## SrNi2TeO6 (space group R3)
r²SCAN+U results
electron effective mass: 0.39 m_e

## AgAu2 (space group #71)
r2SCAN results
volume: 17 Å³/atom